First-principles data

Q: What does r²SCAN give for tetragonal Sc$_5$Pt$_4$Zn [P4/mmm, #123]?
A: The unit cell volume (10 atoms) is 178.9 Å³.

Q: What does r²SCAN give for orthorhombic Ba$_2$TeO$_4$ [Fmm2, #42]?
A: The unit cell volume (28 atoms) is 521.1 Å³ and the volume per atom is 18.61 Å³.

Task: estimate the SevenNet-0 (machine-learned potential) result for trigonal Cu$_2$InAlO$_4$ [P$\bar{3}$m1, #164].
Answer: volume of the unit cell 97.26 Å³ and number of formula units Z 1

Q: What does vdW-DF3-opt1 give for rhombohedral NbV$_2$C$_2$ [R$\bar{3}$m, #166]?
A: The unit cell volume (hexagonal axes) is 164.8 Å³ and the number of atoms in the cell is 15.